DFT results

DFT (PBEsol) gives PtNaPO4 (space group I4/mcm) a cell volume V (28 atoms) of 414.3 Å³.
DFT (r2SCAN) predicts that AlBe2CuTe4 (space group I-4) has a cell volume V (Z = 2) of 398.4 Å³.
PET-MAD-S 1.6 (machine-learned potential) gives Al3In2P4Sb (space group P1) a cell volume V of 240.6 Å³, a number of atoms in the cell of 10 and a volume per atom of 24.06 Å³.
hybrid DFT (HSE06) predicts that Ce2PdPt5Al4 (space group Cmmm) (remark: doubtful) has a cell volume V of 430.5 Å³ and a number of atoms in the cell of 24.
DFT (r2SCAN) predicts that Re3As7 (space group Im-3m) has a cell volume V (40 atoms) of 680.0 Å³.
DFT (PBE) predicts that YNbSi2 (space group Pmn21) has a cell volume V of 145.5 Å³ and a number of atoms in the cell of 8.
r2SCAN+U predicts that Ni9O10 (space group P-1) has a cell volume V of 178.8 Å³ and a number of atoms in the cell of 19.
DFT (r2SCAN) predicts that CaMgS2 (space group R-3m) has a cell volume V (hexagonal axes) of 242.2 Å³ and a number of atoms in the cell of 12.